Compound  Method  Remark  n-type barrier height [eV]  p-type barrier height [eV]
BAsO4(100) [I-4] covered by HfC(100) [Fm-3m], fit 2  r2SCAN+rVV10 with HSE06 band edges  this method failed a lab check: a barrier's change between two metals on one substrate  0.339  6.41
LiTa3O8(110) [C2/c] covered by Au(110) [Fm-3m]  r2SCAN+rVV10 with HSE06 band edges  this method failed a lab check: a barrier's change between two metals on one substrate  0.981  3.92